DFT results

Formula & Symmetry & Theory & Result \\
\hline
rock-salt SnTe & Fm-3m & r²SCAN & unit cell volume 257.7 Å³; number of formula units Z 4 \\
B2 CoAl & Pm-3m & r²SCAN & cell volume (2 atoms) 22.76 Å³ \\
TiTaAl6 & C2/m & r²SCAN & volume of the conventional unit cell 250.3 Å³; number of formula units Z 2 \\
Hg4S3Se & Pm & PBE & cell volume 215.6 Å³; number of atoms in the cell 8; volume per atom 26.95 Å³ \\
yttrium scandium indium nitride (YSc2In2N5) & Amm2 & r²SCAN & cell volume 506.7 Å³; number of formula units Z 4 \\
C12H10MnN4O10 & C2/c & r2SCAN+rVV10 & unit-cell volume 1379 Å³; number of atoms in the cell 148; volume per atom 9.320 Å³ \\
zirconium selenide (Zr2Se) & P4/nmm & HSE06 & unit cell volume 127.9 Å³; number of formula units Z 2 \\
Fe2CoRh & P4/mmm & PBE & unit cell volume (4 atoms) 50.60 Å³ \\
sodium gold antimonide (Na2AuSb) & Cmcm & r2SCAN+rVV10 & unit cell volume (16 atoms) 401.9 Å³; volume per atom 25.12 Å³ \\
FeGeOSe & P212121 & r²SCAN & cell volume 285.3 Å³; number of atoms in the cell 16 \\
calcium copper nickel nitride (Ca3CuNi2N3) & Cccm & PBEsol & volume of the unit cell (Z = 4) 522.7 Å³; volume per atom 14.52 Å³ \\
wurtzite MgTe & - & LDA & unit cell volume (4 atoms) 130.0 Å³ \\
Ca6MgCd3In2 intermetallic & I4mm & HSE03 & unit cell volume (24 atoms) 701.2 Å³ \\
GdAg8Cd2AuGe4Te8Se8 & C2 & r2SCAN+rVV10 & volume of the conventional unit cell 1806 Å³; number of atoms in the cell 64 \\
KCuSe4 & P212121 & r2SCAN+rVV10 & unit-cell volume 602.9 Å³; number of atoms in the cell 24; volume per atom 25.12 Å³ \\
nickel cobalt manganese sulfide (NiCoMnS3) & P21/m & r2SCAN+rVV10 & unit cell volume 201.5 Å³; number of formula units Z 2 \\